DFT results

Q: What does DFT (r2SCAN) give for monoclinic Ag1 Ir1 S2 (space group P21/m)?
A: The electrons per atom (filled shells, Ag 4d) is 9.8, the band centre from the valence band top (filled shells, Ag 4d) is -3.93 eV, the electrons per atom (filled shells, Ir 5d) is 7.6, the band centre from the valence band top (filled shells, Ir 5d) is -2.64 eV, the electrons per atom (filled shells, S 3p) is 4.5 and the band centre from the valence band top (filled shells, S 3p) is -4.19 eV.

Q: What does r2SCAN+rVV10 give for orthorhombic As1 Bi1 Se1 (space group Pnma)?
A: The theoretical band gap is 0.00 eV.

Task: estimate the r2SCAN+U result for Ba3Ta2VO9 (space group P-3m1).
Answer: shear modulus 96.9 GPa, Young's modulus 239 GPa, Poisson ratio 0.23, density 7.82 g/cm³, hydrostatic bulk modulus 149 GPa and universal anisotropy index 0.00

Q: What does hybrid DFT (HSE06) give for monoclinic ordered Ba0.5Ca0.5F (space group C2/m)?
A: The theoretical band gap is 0.00 eV.